Simulation summary

Formula, Symmetry, Functional, Result
C10H11ClO2, #2, r²SCAN+rVV10, closest C–H contact distance 1.08 Å; closest C–O contact distance 1.23 Å; minimum C–C interatomic distance 1.37 Å; closest C–Cl contact distance 1.80 Å
AgBr8Cd3, #12, r²SCAN+rVV10, closest Ag–Br contact distance 2.60 Å; closest Cd–Br contact distance 2.73 Å
C13H24OS2, #4, r²SCAN+rVV10, closest C–H contact distance 1.09 Å; closest O–S contact distance 1.50 Å; minimum C–C interatomic distance 1.52 Å; closest C–S contact distance 1.81 Å
Cl6InNpRb, #102, r²SCAN+rVV10, closest Np–Cl contact distance 2.61 Å; closest In–Cl contact distance 3.08 Å; closest Rb–Cl contact distance 3.17 Å
Ag2Ga8Al, C2/m, r2SCAN meta-GGA, minimum Ga–Ga interatomic distance 2.63 Å; closest Ag–Ga contact distance 2.64 Å; closest Ag–Al contact distance 2.71 Å
Cu2S2SeZr, #12, r2SCAN meta-GGA, closest Cu–S contact distance 2.28 Å; closest Cu–Se contact distance 2.38 Å; closest Zr–S contact distance 2.44 Å
ZnO, I4cm, r2SCAN meta-GGA, closest Zn–O contact distance 1.90 Å
Au5BaGa2, #71, r2SCAN meta-GGA, closest Au–Ga contact distance 2.52 Å; closest Ba–Au contact distance 3.47 Å
AlNiSi, #62, r2SCAN meta-GGA, closest Ni–Si contact distance 2.31 Å; closest Ni–Al contact distance 2.37 Å
AuMg3Pd12, #123, r2SCAN meta-GGA, closest Mg–Pd contact distance 2.77 Å; minimum Pd–Pd interatomic distance 2.77 Å; closest Pd–Au contact distance 2.78 Å
GeSc2Te, #160, r2SCAN meta-GGA, closest Sc–Ge contact distance 2.71 Å; closest Sc–Te contact distance 3.01 Å
Ce2Rb2Se6Ti, #12, r²SCAN+rVV10, closest Ti–Se contact distance 2.61 Å; closest Ce–Se contact distance 2.95 Å; closest Rb–Se contact distance 3.39 Å
Ir8MnY3, #160, r2SCAN meta-GGA, minimum Ir–Ir interatomic distance 2.62 Å; closest Mn–Ir contact distance 2.98 Å; closest Y–Ir contact distance 3.01 Å
Cl3GdLa, #12, r²SCAN+rVV10, closest Gd–Cl contact distance 2.74 Å; closest La–Cl contact distance 2.90 Å
Ba2Pd3AgGa4, P-4m2, r2SCAN meta-GGA, closest Pd–Ga contact distance 2.61 Å; closest Ag–Ga contact distance 2.62 Å; closest Ba–Pd contact distance 3.45 Å
Se2SrTe, #6, r²SCAN+rVV10, closest Te–Se contact distance 2.61 Å; closest Sr–Se contact distance 3.10 Å
Ca2Ni3IrGa4, P-4m2, r2SCAN meta-GGA, closest Ni–Ga contact distance 2.38 Å; closest Ir–Ga contact distance 2.45 Å; closest Ca–Ga contact distance 3.13 Å
C30H24N4O2, #1, r²SCAN+rVV10, closest H–O contact distance 0.99 Å; closest H–N contact distance 1.03 Å; closest C–H contact distance 1.08 Å; closest C–O contact distance 1.26 Å; closest C–N contact distance 1.32 Å; minimum C–C interatomic distance 1.38 Å
calcium cyanamide (CaCN2), #166, r2SCAN meta-GGA, closest C–N contact distance 1.23 Å; closest Ca–N contact distance 2.46 Å
Ir5TaTi6, #71, r2SCAN meta-GGA, closest Ti–Ir contact distance 2.64 Å; closest Ti–Ta contact distance 2.69 Å
BaN3V, #11, r2SCAN meta-GGA, minimum N–N interatomic distance 1.32 Å; closest V–N contact distance 1.75 Å; closest Ba–N contact distance 2.76 Å
Mg30NiFeO32, P4/mmm, r²SCAN+U, closest Mg–O contact distance 2.05 Å; closest Fe–O contact distance 2.09 Å; closest Ni–O contact distance 2.11 Å
F6Fr2NaNi, #139, r²SCAN+U, closest Ni–F contact distance 1.83 Å; closest Na–F contact distance 2.31 Å; closest Fr–F contact distance 3.13 Å
NdCoSi2, Cmcm, r2SCAN meta-GGA, closest Co–Si contact distance 2.25 Å; closest Nd–Si contact distance 3.08 Å
Sc2V4O9, P2/c, r²SCAN+U, closest V–O contact distance 1.94 Å; closest Sc–O contact distance 2.02 Å
Ti(NO3)4, P21/c, r²SCAN+rVV10, closest N–O contact distance 1.18 Å; closest Ti–O contact distance 2.06 Å
Hg2CdSe2S, Cmc21, r²SCAN+rVV10, closest Cd–S contact distance 2.53 Å; closest Hg–S contact distance 2.56 Å; closest Cd–Se contact distance 2.64 Å
YbAuBi, P63mc, r²SCAN+rVV10, closest Au–Bi contact distance 2.88 Å; closest Yb–Au contact distance 3.04 Å
MoNb, #221, r2SCAN meta-GGA, closest Nb–Mo contact distance 2.79 Å
AuCuSe3, #62, r2SCAN meta-GGA, closest Cu–Se contact distance 2.37 Å; closest Au–Se contact distance 2.49 Å
ordered Ta0.75Nb0.25Cr2, #156, r2SCAN meta-GGA, minimum Cr–Cr interatomic distance 2.39 Å; closest Ta–Cr contact distance 2.83 Å; closest Nb–Cr contact distance 2.84 Å
PbMg3Cl8, R-3m, r²SCAN+rVV10, closest Mg–Cl contact distance 2.52 Å; closest Pb–Cl contact distance 2.82 Å